Computed values

compound & space group & method & result \\
\hline
CsMo3S3 (cesium molybdenum sulfide) & P63/m, No. 176 & r²SCAN & conventional cell volume (14 atoms) 339.8 Å³; volume per atom 24.27 Å³ \\
YSc2InN4 & P2/m & GGA-PBEsol & conventional cell volume 98.58 Å³; number of formula units Z 1 \\
C14H12F4Br2N2 & P21/c, No. 14 & LDA & conventional cell volume 686.4 Å³; number of atoms in the cell 68 \\
CN3Si2Tc & Pnma, No. 62 & r²SCAN & conventional cell volume (28 atoms) 293.2 Å³ \\
VPdS2 (vanadium palladium sulfide) & P-6m2, No. 187 & GGA-PBEsol & conventional cell volume (Z = 1) 60.77 Å³ \\
Ge2MgP4Zn & I-4, No. 82 & r2SCANh & conventional cell volume 334.2 Å³; number of atoms in the cell 16 \\
Cs2KVCl6 (cesium potassium vanadium chloride) & Fm-3m, No. 225 & TM & conventional cell volume (Z = 4) 1188 Å³ \\
InGa2As3 & C2221 & GGA-PBEsol & conventional cell volume (24 atoms) 586.1 Å³ \\